Simulation summary

According to r2SCAN+rVV10, GaAl2N3 in Cmc21 has a G of 125 GPa and a Young modulus of 314 GPa.
At the DFT (r2SCAN) level, Ag$_{2}$Al$_{2}$SeS$_{3}$ in C2, monoclinic shows a G of 19.4 GPa, a Young modulus of 53.1 GPa, a Poisson's ratio σ of 0.37, a theoretical density of 4.19 g cm⁻³, an incompressibility K of 66.4 GPa and a universal anisotropic index of 0.67.
At the DFT (r2SCAN) level, FePd$_{6}$Cu$_{2}$ in Fmmm, orthorhombic shows a G of 60.1 GPa, a Young modulus of 162 GPa, a Poisson's ratio σ of 0.35, a theoretical density of 10.9 g cm⁻³, an incompressibility K of 178 GPa and a universal anisotropic index of 1.5.
At the r2SCAN+rVV10 level, La$_{6}$Ge$_{2}$Sb$_{3}$Te in C2/m, monoclinic shows a G of 28.4 GPa, a Young modulus of 73.1 GPa, a Poisson's ratio σ of 0.29, a theoretical density of 6.13 g cm⁻³, an incompressibility K of 57.5 GPa and a universal anisotropic index of 2.1.
At the DFT (r2SCAN) level, Y$_{2}$Ni$_{4}$RuGe$_{3}$ in P$\bar{4}$m2, tetragonal shows a G of 52.9 GPa, a Young modulus of 141 GPa, a Poisson's ratio σ of 0.33, a theoretical density of 7.70 g cm⁻³, an incompressibility K of 141 GPa and a universal anisotropic index of 0.31.
At the DFT (r2SCAN) level, LaCoZr$_{2}$N$_{4}$ in Cmcm, orthorhombic shows a G of 116 GPa, a Young modulus of 292 GPa, a Poisson's ratio σ of 0.26, a theoretical density of 7.07 g cm⁻³, an incompressibility K of 200 GPa and a universal anisotropic index of 0.07.
At the r2SCAN+U level, NiFeV$_{4}$O$_{12}$ in C2, monoclinic shows a G of 29.5 GPa, a Young modulus of 77.2 GPa, a Poisson's ratio σ of 0.31, a theoretical density of 3.52 g cm⁻³, an incompressibility K of 66.0 GPa and a universal anisotropic index of 0.24.
At the DFT (r2SCAN) level, BaC$_{2}$O$_{4}$ in P$\bar{1}$, triclinic shows a G of 14.4 GPa, a Young modulus of 38.3 GPa, a Poisson's ratio σ of 0.33, a theoretical density of 3.72 g cm⁻³, an incompressibility K of 20.4 GPa and a universal anisotropic index of 8.5.
At the DFT (r2SCAN) level, Zr$_{5}$Pb$_{3}$ in P6$_{3}$/mcm, hexagonal shows a G of 45.6 GPa, a Young modulus of 120 GPa, a Poisson's ratio σ of 0.31, a theoretical density of 9.47 g cm⁻³, an incompressibility K of 104 GPa and a universal anisotropic index of 0.55.
At the DFT (r2SCAN) level, Ti$_{2}$TaCu$_{6}$ in P6/mmm, hexagonal shows a G of 74.7 GPa, a Young modulus of 195 GPa, a Poisson's ratio σ of 0.30, a theoretical density of 9.22 g cm⁻³, an incompressibility K of 164 GPa and a universal anisotropic index of 0.61.
At the DFT (r2SCAN) level, Ti$_{8}$Sn$_{2}$C$_{3}$N$_{3}$ in P$\bar{3}$m1, trigonal shows a G of 134 GPa, a Young modulus of 328 GPa, a Poisson's ratio σ of 0.22, a theoretical density of 5.98 g cm⁻³, an incompressibility K of 197 GPa and a universal anisotropic index of 0.01.
At the DFT (r2SCAN) level, Mg2Co in Fddd shows a G of 34.9 GPa, a Young modulus of 89.4 GPa, a Poisson's ratio σ of 0.28, a theoretical density of 3.49 g cm⁻³, an incompressibility K of 67.5 GPa and a universal anisotropic index of 0.54.